compound & space group & case & method & remark & result \\
\hline
rhombohedral RbNa2P & R-3m & - & SevenNet-0 (machine-learned potential) & doubtful: it relaxed to a cell whose proportions differ from the given one's by over 8%; without LO-TO splitting & highest phonon wavenumber at q = 0 (without LO–TO splitting) 229 cm⁻¹ \\
rhombohedral Ta3MnFe8 & R3m & - & r²SCAN & - & minimum Fe–Fe interatomic distance 2.40 Å; NN Ta–Fe separation 2.77 Å; NN Mn–Fe separation 2.82 Å \\
orthorhombic Mg2CdZnO4 & Pmn2_1 & - & r²SCAN & - & enthalpy of formation -2.1 eV/atom \\
orthorhombic CaFeO(AsO4) & P2_12_12_1 & - & r2SCAN+U & - & net magnetization 0.0 Bohr magnetons per atom \\
SnPbCd2Br4I4 & P-1 & - & rVV10 & doubtful: it relaxed to a cell whose proportions differ from the given one's by over 8% & cell volume per atom 36 A^3/atom \\
PtAg3 & Pm-3m & +2% biaxial strain in the (111) plane, other dimensions held & HSE06 & - & electronic density of states near the Fermi level (within about 0.2 eV) 0.244 states/eV per atom; average Fermi velocity 11.32 10⁵ m/s; energy relative to the unstrained structure 10.72 meV atom⁻¹; mean biaxial stress (tension positive) 4.860 GPa \\
tetragonal MoAuAl & I4mm & - & PBEsol+DMFT & - & maximum dynamically screened moment of a d shell in the paramagnetic state 0.129 μ_B; largest equal-time local magnetic moment of any d shell 1.764 μ_B; quasiparticle mass enhancement factor m*/mb 1.116 \\
rhombohedral Zn4TlP3 & R-3m & - & r²SCAN & - & solar energy absorption of an opaque layer 63 %; fraction of daylight transmitted by a 10-nm-thick film 39 %; hyperbolic bandwidth 0.00 eV; average interband ε₂ between 800 and 2500 nm 0.73 \\